Calculations on the cobalt gallium phosphide Co6GaP2 (P-62m, no. 189) with DFT (r2SCAN) yield a total magnetization of 5.99 μB per formula unit.

Calculations on MnRhSn intermetallic (P6_3/mmc, no. 194) with DFT (r2SCAN) yield a total magnetization of 4.1 μB per formula unit.

With DFT (r2SCAN), we obtain for Ca6CuZn2 intermetallic (Immm, no. 71) a total magnetization of 0.28 μB per formula unit.

Calculations on CoO2 (P-31m) with r2SCAN+rVV10 yield a total magnetization of 1.00 μB per formula unit.

Calculations on Sr2Ni2O5 (Pbam) with r2SCAN+U yield a total magnetization of 2.00 μB per formula unit.

Calculations on the dysprosium cobalt silicide DyCo2Si2 (I4/mmm, no. 139) with hybrid DFT (HSE06) (remark: other calculations of this phase find no net moment) yield a total magnetization of 5.06 μB per formula unit.

With DFT (r2SCAN), we obtain for LiGeB6 (Cmce, no. 64) a total magnetization of 0.00 μB per formula unit.

With DFT (r2SCAN), we obtain for MgMnSi2O6 (C2/c) a total magnetization of 0.00 μB per formula unit.

With r2SCAN+rVV10, we obtain for the indium carbide In4C3 (I-43d, no. 220) a total magnetization of 0.00 μB per formula unit.

Calculations on Sr3CaTi4O12 (Im-3m) with hybrid DFT (HSE06) yield a total magnetization of 0.00 μB per formula unit.

With DFT (r2SCAN), we obtain for the rubidium potassium zinc fluoride Rb3KZn2F9 (P-3m1, no. 164) a total magnetization of 1.00 μB per formula unit.

With DFT (PBE), we obtain for Sb2CoNiO6 (P4mm, no. 99) (remark: another spin order may be lower) a total magnetization of 1.21 μB per formula unit.

Calculations on CoNiAl2 intermetallic (P4/mmm, no. 123) with DFT (PBE) yield a total magnetization of 0.63 μB per formula unit.

Calculations on the lithium barium tantalum selenide LiBaTaSe4 (P2/m, no. 10) with r2SCANh yield a total magnetization of 0.00 μB per formula unit.

Calculations on the tungsten nickel boride W2Ni3B (P6_3/mmc, no. 194) with DFT (r2SCAN) (remark: the magnetic order is undecided) yield a total magnetization of 1.51 μB per formula unit.

Calculations on CaGdIrPt intermetallic (Amm2, no. 38) with DFT (PBEsol) (remark: another spin order may be lower) yield a total magnetization of 6.99 μB per formula unit.

With r2SCAN+rVV10, we obtain for the thallium copper cadmium bromide Tl2CuCdBr6 (I4/m, no. 87) a total magnetization of 0.00 μB per formula unit.

Calculations on SmAg2In intermetallic (I4/mmm, no. 139) with LDA (VWN) yield a total magnetization of 0.00 μB per formula unit.

Calculations on Sc2ZrC2Cl2 (R-3m, no. 166) with r2SCAN+rVV10 yield a total magnetization of 0.00 μB per formula unit.

Calculations on Sb3Te5 (P2_1/m, no. 11) with r2SCAN+rVV10 yield a total magnetization of 0.00 μB per formula unit.

Calculations on the cesium tin iodide Cs2SnI6 (Fm-3m, no. 225) with DFT (r2SCAN) yield a total magnetization of 0.00 μB per formula unit.

With DFT (r2SCAN), we obtain for SrPd2P2 (I4/mmm) a total magnetization of 0.00 μB per formula unit.

Calculations on Ti3Ru3AsP2 (P3, no. 143) with DFT (r2SCAN) yield a total magnetization of 0.00 μB per formula unit.

Calculations on columbite MnNb2O6 with DFT (r2SCAN) yield a total magnetization of 0.00 μB per formula unit.